lead zirconate (#32), electrons as charge carriers / HSE06 with spin–orbit coupling / Seebeck coefficient at 300 K and a carrier concentration of 1e+18 cm⁻³: -468 uV/K / Seebeck coefficient at 300 K and a carrier concentration of 1e+19 cm⁻³: -275 uV/K / Seebeck coefficient at 300 K and a carrier concentration of 1e+20 cm⁻³: -109 uV/K / Seebeck coefficient at 300 K and a carrier concentration of 1e+21 cm⁻³: -27 uV/K
AgZn2GaO4 (#121), electrons as charge carriers / r²SCAN with spin–orbit coupling (remark: The undoped crystal's own electrons and holes change the coefficient by 10 μV/K or more up to 10¹⁸ per cm³ at 600 K and up to 10¹⁹ at 900 K, and the second set's often at heavier doping and lower temperature too. Those values hang on the gap, and on giving electrons and holes the same relaxation time. r2SCAN usually makes a gap too narrow. HSE06 gives these bands a gap of 1.60 eV) / Seebeck coefficient at 300 K and a carrier concentration of 1e+18 cm⁻³: -280 uV/K / Seebeck coefficient at 300 K and a carrier concentration of 1e+19 cm⁻³: -113 uV/K / Seebeck coefficient at 300 K and a carrier concentration of 1e+20 cm⁻³: -32 uV/K
CaGa2As2 (#166), hole-type charge carriers / HSE06 with spin–orbit coupling / Seebeck coefficient at 300 K and a carrier concentration of 1e+18 cm⁻³: 260 uV/K / Seebeck coefficient at 300 K and a carrier concentration of 1e+19 cm⁻³: 103 uV/K / Seebeck coefficient at 300 K and a carrier concentration of 1e+20 cm⁻³: 32 uV/K
Sr4Nb2O9 (#176), hole-type charge carriers / HSE06 with spin–orbit coupling / Seebeck coefficient at 300 K and a carrier concentration of 1e+18 cm⁻³: 746 uV/K / Seebeck coefficient at 300 K and a carrier concentration of 1e+19 cm⁻³: 548 uV/K / Seebeck coefficient at 300 K and a carrier concentration of 1e+20 cm⁻³: 350 uV/K / Seebeck coefficient at 300 K and a carrier concentration of 1e+21 cm⁻³: 154 uV/K